Calculated properties

crystal, space group, case, theory, remark, result
SrCa2MgRh, P4/mmm, -, r2SCAN, -, V_zz(Sr) -0.64 ×10²¹ V/m²; η_Q(Sr) 0.00; size of the Sr NMR quadrupolar coupling C_Q 4.75 MHz; frequency of the uppermost Sr NQR line 0.792 MHz; V_zz(Ca) -4.21 ×10²¹ V/m²; η_Q(Ca) 0.14
tetragonal Tl4CdI6, P4/mnc, -, r2SCAN+rVV10, -, V_zz(Tl) -3.53 ×10²¹ V/m²; η_Q(Tl) 0.60; V_zz(Cd) -9.67 ×10²¹ V/m²; η_Q(Cd) 0.00
orthorhombic Fe2Co5Ge, Pbam, -, r2SCAN, -, ⟨q_Bader⟩(Fe) 0.35 e; ⟨q_Bader⟩(Co) -0.12 e; ⟨q_Bader⟩(Ge) -0.09 e
Cs3LiNp3Se8, R-3m, -, r2SCAN+rVV10, -, E above hull 60 meV per atom; cohesive energy of the solid 4.26 eV/atom; ρ_calc 5.75 g/cm^3; ΔE_f with SOC -1.570 eV/atom
beta-oxygen, R-3m, -, CHGNet 0.3.0+D3(BJ) (machine-learned potential), doubtful: it relaxed to a cell whose proportions differ from the given one's by over 8%, volume per atom 21.0 Å^3/atom
monoclinic CaPb5Br12, C2/m, -, r2SCAN+rVV10, -, Ca–Br nearest-neighbor distance 2.90 Å; Pb–Br nearest-neighbor distance 3.03 Å
orthorhombic ZrTaNb14, Cmmm, -, r2SCAN, -, ε_2 at 3 eV excluding the intraband (Drude) term 18; ε_2 at 5 eV excluding the intraband (Drude) term 20
rhombohedral TlAg2MnBr6, R3, -, r2SCAN+U+rVV10, -, Mn–Br nearest-neighbor distance 2.70 Å; Ag–Br nearest-neighbor distance 2.75 Å; Tl–Br nearest-neighbor distance 3.15 Å
orthorhombic BaHo2ZnO5, Pnma, -, HSEsol, 4f levels left out, calculated band gap 4.65 eV
tetragonal CuNiPuO6, P4_2nm, -, r2SCAN+U, -, calculated VBM-to-CBM gap of the insulating spin channel 1.37 eV
P6_3mc CdS(10-10) on Pnma Ca2Ge(001), -, -, r2SCAN+rVV10, -, work of separation (WoS) 1.19 J/m²; shortest interatomic distance across the interface 2.57 Å; interfacial dipole shift 1.57 eV
hexagonal Sc2RhAs2, P6_3/mmc, -, r2SCAN, -, ε_2 at 3 eV excluding the intraband (Drude) term 16; ε_2 at 5 eV excluding the intraband (Drude) term 10
monoclinic GeW2O7, C2, -, r2SCAN+U+rVV10, the magnetic order is undecided, net spin moment 0.00 μ_B/atom
tetragonal Ti4IrCu, P4/mmm, -, LDA, -, volume per atom 14.6 Å^3/atom
Ca2VO4, I-42d, spins alternating (001) planes, r2SCAN, -, volume per atom 15.0 Å^3/atom
UNI, -, two-dimensional structure, PBEsol+U, -, ionisation energy 4.92 eV
Na2ZnSnCl6, R3, -, PBEsol, -, directionally averaged hole effective mass (harmonic mean) 1.261 m_0; Voigt–Reuss–Hill shear modulus 9.23 GPa; E_Hill 25.17 GPa; elastic tensor component C11 45.07 GPa; elastic tensor component C12 24.73 GPa
monoclinic CsBiSnSe4, P2_1/m, -, r2SCAN+rVV10, -, E above hull 36 meV per atom; cohesive energy of the solid 3.22 eV/atom; ρ_calc 5.50 g/cm^3; ΔE_f with SOC -0.662 eV/atom
Ca2SnO4, Pbam, -, r2SCAN, -, E above hull 0.0 meV per atom; cohesive energy of the solid 5.42 eV/atom; ρ_calc 4.79 g/cm^3; ΔE_f with SOC -2.728 eV/atom
triclinic NiPS4, P-1, -, r2SCAN+rVV10, -, electron effective mass m* 5.60 m_0
tetragonal Zr2P3S, P4mm, -, r2SCAN, -, bulk elastic modulus 134 GPa
hexagonal Ta5S8, P6_3/mmc, "(0001) slab, outermost layer a half layer of Ta, subsurface 4 S", r2SCAN, -, scalar surface stress ½ Tr f (positive if tensile) -0.2 N/m
Fm-3m ZrO2(111) on P63/mmc InSe(0001), -, -, r2SCAN+rVV10 with HSE06 band edges, -, valence band lineup (ZrO2 measured from InSe) -2.36 eV; conduction band lineup (ZrO2 measured from InSe) 1.51 eV
orthorhombic Sc2MgIr3, Cmmm, -, r2SCAN, -, ε_2 at 3 eV excluding the intraband (Drude) term 7.9; ε_2 at 5 eV excluding the intraband (Drude) term 15